According to r²SCAN+rVV10, orthorhombic Fr4RbBr5 (space group #71) has an electrons per atom (filled shells, Rb 4p) of 6.0, a band centre from the valence band top (filled shells, Rb 4p) of -8.93 eV, an electrons per atom (filled shells, Br 4p) of 5.8 and a band centre from the valence band top (filled shells, Br 4p) of -0.34 eV.

At the r²SCAN+rVV10 with HSE06 band edges level, the RbNdS2 (10-14)/HgCdTe2 (112) [zincblende (110)] heterointerface (remark: 4f levels left out) shows a valence offset (film less substrate) of -1.19 eV and a conduction offset (film less substrate) of 1.45 eV.

At the r²SCAN with HSE06's shift level, amorphous Ge41Sb25Se34 (remark: a learned potential made the glass) shows a refractive index at 1550 nm of 4.436.

At the DFT (r2SCAN) level, cubic ZnInF3 (space group #221) shows an electron density of states mass of 1.1 m_e, an effective density of conduction states at 300 K of 3e+19 per cm³, a distance to the next conduction band of 3.65 eV, a hole mass of 1.6 m_e, a hole density of states mass of 3.6 m_e and an effective density of valence states at 300 K of 1.7e+20 per cm³.

According to DFT (r2SCAN), orthorhombic VMnAs2 (space group #26) has a net magnetic moment of 0.00 μB/atom.

At the r²SCAN+U level, monoclinic NaCo2(SeO4)2(OH)·H2O (space group #8) shows an electron density of states mass of 0.55 m_e, an effective density of conduction states at 300 K of 1e+19 per cm³, a distance to the next conduction band of its spin of 0.44 eV, a hole mass of 4.7 m_e, a hole density of states mass of 4.5 m_e and an effective density of valence states at 300 K of 2.4e+20 per cm³.

At the DFT (r2SCAN) level, hexagonal Y8Se (space group #189) shows a mean Bader basin volume (Y) of 30.3 Å³ and a mean Bader basin volume (Se) of 32.8 Å³.

According to DFT (r2SCAN), orthorhombic ScInS3 (space group #36) (remark: without LO-TO splitting) has a highest zone-center phonon frequency of 368 cm-1.

At the r²SCAN+rVV10 level, ML MoSi2N4/TiTe2 shows a unrelaxed work of separation of 0.278 J/m², a spacing of 3.54 Å, a work function of the contact of 5.02 eV and a change of vacuum level on adding the sheet of -0.162 eV.

At the DFT (r2SCAN) level, orthorhombic Cr2TeSe2 (space group #71) shows a mean Bader basin volume (Cr) of 11.4 Å³, a mean Bader basin volume (Te) of 38.3 Å³ and a mean Bader basin volume (Se) of 27.4 Å³.

At the DFT (r2SCAN) level, hexagonal Nb2Mn3Ru (space group #194) shows a shear modulus of 89.4 GPa, a Young's modulus of 226 GPa, a Poisson ratio of 0.26, a density of 8.46 g/cm³, a hydrostatic bulk modulus of 158 GPa and a universal anisotropy index of 0.07.

At the DFT (r2SCAN) level, orthorhombic Hf2AlSi2(0 3 1) surface (space group #71) shows a surface energy of 1.64 J/m2.

At the r²SCAN+rVV10 with HSE06 band edges level, Ag2ZnSiS4 (010) contacted by CoB (001) (remark: this method failed a lab check: a barrier's change between two metals on one substrate) shows an electron barrier of 1.64 eV and a hole barrier of 1.34 eV.

At the HSE06+SOC level, electrons as charge carriers in tetragonal ordered BeTe0.5Se0.5 (space group #115) shows a Seebeck coefficient at 600 K (doping 1e+18 per cm³) of -467 μV/K, a Seebeck coefficient at 600 K (doping 1e+19 per cm³) of -275 μV/K and a Seebeck coefficient at 600 K (doping 1e+20 per cm³) of -128 μV/K.

At the r²SCAN+SOC level, p-type conduction in monoclinic BaBOF3 (space group #14) (remark: The holes are so heavy that they may hop rather than move in bands, which the calculation assumes) shows a Seebeck coefficient at 600 K (doping 1e+18 per cm³) of 789 μV/K, a Seebeck coefficient at 600 K (doping 1e+19 per cm³) of 591 μV/K, a Seebeck coefficient at 600 K (doping 1e+20 per cm³) of 392 μV/K and a Seebeck coefficient at 600 K (doping 1e+21 per cm³) of 196 μV/K.

According to DFT (r2SCAN), orthorhombic LiEuBS3 (space group #62) has an electron density of states mass of 0.86 m_e, an effective density of conduction states at 300 K of 2e+19 per cm³, a distance to the next conduction band of its spin of 0.11 eV, a distance to the conduction bottom of the other spin of 0.22 eV, a hole density of states mass of 37 m_e and an effective density of valence states at 300 K of 5.7e+21 per cm³.